{"compound": "W3Mo3B4", "space_group": "Amm2", "method": "r2SCAN", "permittivity at 633 nm (ε1)": -11, "permittivity at 633 nm (ε2)": 23}
{"compound": "YAuSi2", "space_group": "Cmcm", "method": "r2SCAN", "permittivity at 633 nm (ε1)": 0.71, "permittivity at 633 nm (ε2)": 21}
{"compound": "Y3MgRhIr2Zn2", "space_group": "Amm2", "method": "r2SCAN", "permittivity at 633 nm (ε1)": -2.0, "permittivity at 633 nm (ε2)": 20}
{"compound": "Zr6RhGa", "space_group": "R-3", "method": "r2SCAN", "permittivity at 633 nm (ε1)": -11, "permittivity at 633 nm (ε2)": 30}
{"compound": "Sc5Mg2Rh2Pd", "space_group": "P4/mbm", "method": "r2SCAN", "permittivity at 633 nm (ε1)": -5.3, "permittivity at 633 nm (ε2)": 15}
{"compound": "Sc2RuSn2", "space_group": "C2/m", "method": "r2SCAN", "permittivity at 633 nm (ε1)": 2.1, "permittivity at 633 nm (ε2)": 20}
{"compound": "Ba4CaB3N6", "space_group": "Im-3m", "method": "r2SCAN", "permittivity at 633 nm (ε1)": 2.8, "permittivity at 633 nm (ε2)": 1.8}
{"compound": "SrIn2Sn3", "space_group": "C2/c", "method": "r2SCAN", "permittivity at 633 nm (ε1)": -20, "permittivity at 633 nm (ε2)": 26}
{"compound": "Rh3InSnSe2", "space_group": "R-3m", "method": "r2SCAN", "permittivity at 633 nm (ε1)": 0.09, "permittivity at 633 nm (ε2)": 17}
{"compound": "Ga5Bi", "space_group": "Cmmm", "method": "r2SCAN", "permittivity at 633 nm (ε1)": -40, "permittivity at 633 nm (ε2)": 25}
{"compound": "Y3Cu2Sn4", "space_group": "C2/m", "method": "r2SCAN", "permittivity at 633 nm (ε1)": 2.8, "permittivity at 633 nm (ε2)": 18}
{"compound": "Ba2NiPd3Sb4", "space_group": "P-4m2", "method": "r2SCAN", "permittivity at 633 nm (ε1)": -3.0, "permittivity at 633 nm (ε2)": 8.1}
{"compound": "Pd6AuSb", "space_group": "P4/mmm", "method": "r2SCAN", "permittivity at 633 nm (ε1)": -8.6, "permittivity at 633 nm (ε2)": 19}
{"compound": "HfCo2Ga5", "space_group": "I4/mmm", "method": "r2SCAN", "permittivity at 633 nm (ε1)": 5.7, "permittivity at 633 nm (ε2)": 20}
{"compound": "TbRe2", "space_group": "P63/mmc", "method": "r2SCAN", "permittivity at 633 nm (ε1)": -7.1, "permittivity at 633 nm (ε2)": 28}
{"compound": "CaIn6Sn", "space_group": "P4/mmm", "method": "r2SCAN", "permittivity at 633 nm (ε1)": -31, "permittivity at 633 nm (ε2)": 22}
{"compound": "LaIrSn", "space_group": "Pnma", "method": "r2SCAN", "permittivity at 633 nm (ε1)": 0.65, "permittivity at 633 nm (ε2)": 14}
{"compound": "Ba2CuGeSi2", "space_group": "Fmmm", "method": "r2SCAN", "permittivity at 633 nm (ε1)": 9.2, "permittivity at 633 nm (ε2)": 12}
{"compound": "YNi2Zn9", "space_group": "I41/amd", "method": "r2SCAN", "permittivity at 633 nm (ε1)": -5.6, "permittivity at 633 nm (ε2)": 22}
{"compound": "SrAgTe2Se4", "space_group": "I-42m", "method": "r²SCAN+rVV10", "permittivity at 633 nm (ε1)": -6.9, "permittivity at 633 nm (ε2)": 11}
{"compound": "La2Zn4GaSi3", "space_group": "P-4m2", "method": "r2SCAN", "permittivity at 633 nm (ε1)": 2.9, "permittivity at 633 nm (ε2)": 26}
{"compound": "Cs3Pb4Cl12", "space_group": "Im-3", "method": "r²SCAN+rVV10", "permittivity at 633 nm (ε1)": 3.2, "permittivity at 633 nm (ε2)": 0.39}
{"compound": "L10 CoPt", "space_group": "P4/mmm", "method": "r2SCAN", "permittivity at 633 nm (ε1)": -6.8, "permittivity at 633 nm (ε2)": 29}
{"compound": "Cu12ZnGe3", "space_group": "P4/mmm", "method": "r2SCAN", "permittivity at 633 nm (ε1)": -16, "permittivity at 633 nm (ε2)": 6.4}
{"compound": "NiRh2Ir", "space_group": "P4mm", "method": "r2SCAN", "permittivity at 633 nm (ε1)": -32, "permittivity at 633 nm (ε2)": 32}